Calculations on holes in Sr4Al6O12Se (I-43m) with r2SCAN with spin–orbit coupling (remark: The holes are so heavy that they may hop rather than move in bands, which the calculation assumes) yield a thermoelectric power at 900 K and a carrier density of 1e+18 cm⁻³ of 793 uV/K, a thermoelectric power at 900 K and a carrier density of 1e+19 cm⁻³ of 595 uV/K, a thermoelectric power at 900 K and a carrier density of 1e+20 cm⁻³ of 396 uV/K and a thermoelectric power at 900 K and a carrier density of 1e+21 cm⁻³ of 190 uV/K.
With r²SCAN, we obtain for a substitutionally disordered alloy of NiZn₀.₇₆₂Sc₀.₂₃₈Sb (F4̄3m) a mean Ni–Zn NN distance of 2.56 Å and a mean Ni–Sc NN distance of 2.61 Å.